- Ba8NiCu2 (space group #12): r2SCAN+rVV10 mean Bader basin volume (Ba) 52.0 Å³, mean Bader basin volume (Ni) 36.9 Å³, mean Bader basin volume (Cu) 37.9 Å³
- SrCu2As2 (space group #129): DFT-r2SCAN permittivity at 633 nm (ε1) 3.1, permittivity at 633 nm (ε2) 3.8
- a-Si0.85Al0.15O0.73N0.79: r2SCAN+rVV10 (remark: a learned potential made the glass) harmonic heat capacity (500 K) 0.969 J/(g K), harmonic heat capacity (600 K) 1.04 J/(g K)
- Ba2ZnBi2 (space group #72), Zn_Bi center: DFT-HSE06 transition level above valence band (+1/0) 0.32 eV, transition level below conduction band (+1/0) 0.23 eV, transition level above valence band (0/-1) 0.43 eV, transition level below conduction band (0/-1) 0.12 eV
- PrTaO4 (space group #14): DFT-r2SCAN formation energy -3.46 eV per atom
- Mn4P6ON12 (space group #217): DFT-HSE06 calculated least direct gap 4.34 eV
- Ru9O10 (space group #2): DFT-PBEsol formation energy -0.31 eV per atom
- calcite-type CrBO3: r2SCAN+U and HSE06 strongest infrared line 1231 cm-1, strongest infrared line's intensity 2778 km/mol, total infrared intensity 4637 km/mol, highest polar longitudinal frequency 1392 cm-1
- C2H5N3NaO4PS (space group #2): r2SCAN and r2SCAN+rVV10 highest polar longitudinal frequency 3594 cm-1
- SrC2O2N2 (space group #161), V_O center, at (0.17, 0.42, 0.54) on the 18b Wyckoff position: r2SCAN with HSE06 band edges (remark: further charges may be stable) zero phonon line (electron capture at charge +1) 3.30 eV, relaxation energy (electron capture at charge +1) 1.66 eV, mean phonon energy (electron capture at charge +1) 110 meV, classical barrier to nonradiative capture (electron capture at charge +1) 0.40 eV, emission peak if radiative (electron capture at charge +1) 1.64 eV, emission width at 300 K (electron capture at charge +1) 1.02 eV
- largely disordered La3Mo on an amorphous HfSiO4 substrate, with 2 O/nm² at the interface: DFT-r2SCAN (remark: a learned potential made the glass; this method failed its lab check) effective work function 3.520 eV
- La2Pd2Pb (space group #127): DFT-r2SCAN colour CIELAB (L*) 73, colour CIELAB (a*) 3, colour CIELAB (b*) -2, colour CIELAB (C*) 4
- CaTi2O4 (space group #63), 300 K: r2SCAN+U cubic forces at classical thermal displacements percent of harmonic 15, four phonon percent of heat carrying phonons scattering 8, tunnelling percent of conductivity 4
- a-(In2O3)0.538(HfO2)0.462: r2SCAN+rVV10 (remark: a learned potential made the glass; this method failed its lab check; its conductivities tend to be low) Allen-Feldman thermal conductivity at 300 K 0.799 W/(m K), thermal diffusivity at 300 K 0.323 mm²/s
- Ca2RhSb2 (space group #12): r2SCAN+rVV10 states at Fermi level with spin-orbit coupling 0.45 per eV per atom
- MgZn2N2 (space group P-3m1): DFT-r2SCAN mean on site force constant (Mg) 101 N/m, mean on site force constant (Zn) 160 N/m, mean on site force constant (N) 180 N/m